Calculated properties

r2SCAN+U predicts that Sr2NiTaO6 (Fm-3m) has a formation energy of -2.8 eV atom⁻¹.
r²SCAN predicts that PbPdF4 (I4/mcm) has a Pb-projected mean phonon frequency of 78 cm^-1, a Pd-projected mean phonon frequency of 184 cm^-1 and a F-projected mean phonon frequency of 262 cm^-1.
r²SCAN gives LiCu2PSe4 (I-42m) a m_h* (ab plane) of 0.85 mₑ and a hole effective mass along c of 0.64 mₑ.
r2SCAN+rVV10 with HSE06 band edges predicts that an I dopant on a Te site in digallium tritelluride (Ga2Te3) (Cc) (site 4a at 0.13 0.42 0.36, in the growth that favours it most) has a ΔE_f(q = +1) with the Fermi energy at the VBM of 0.54 eV, a ΔE_f(q = 0) with the Fermi energy at the VBM of 1.62 eV and a ΔE_f(q = -1) with the Fermi energy at the VBM of 2.73 eV.
r2SCAN+U predicts that Rb2KPuF6 (P2_1/c) has a total magnetic moment per atom of 0.5 μB/atom.
r2SCAN with HSE06 band edges predicts that the GaAs(110)–TaIr3 interface (remark: this method failed its lab check) has a Φ_Bn of 0.66 eV and a Φ_Bp of 0.57 eV.
r²SCAN predicts that pyrochlore gadolinium digermanate (at 300 K) has a κ_lat of 5.9 W m-1 K-1, an isotopically pure lattice thermal conductivity of 6.0 W m-1 K-1, a lattice thermal conductivity of a polycrystal with 100 nm grains of 3.9 W m-1 K-1, a lattice component of thermal diffusivity of 2.2 mm²/s, a C_V/V of 2.75 MJ/(m³ K) and a heat-capacity-weighted relative anharmonic linewidth (% of phonon frequency) of 2.3.
r²SCAN gives Na4LiNp3N8 (R-3m) an ab-plane effective electron mass of 44 mₑ.
r²SCAN predicts that Sr2PdIn3 (P6_3/mmc) has an interband ε_2 at 0.5 eV of 71, an interband ε_2 at 0.75 eV of 32, an interband ε_2 at 1 eV of 33, an interband ε_2 at 1.25 eV of 33, an interband ε_2 at 1.5 eV of 23 and an interband ε_2 at 2 eV of 11.
r²SCAN gives In2GeTe (I-42d) a calculated band-gap energy of 0.2 eV.
r²SCAN gives PbCuAsS3 (Pmn2_1) an occupied As 4s band center relative to the valence band maximum of -10.99 eV, a 4p-projected electron count per As site in the occupied bands of 2.8, a 3p-projected electron count per S site in the occupied bands of 4.6 and an occupied S 3p band center relative to the valence band maximum of -3.55 eV.
rVV10 predicts that InGa3Se3S (Pm) has a formation energy of -0.6 eV atom⁻¹.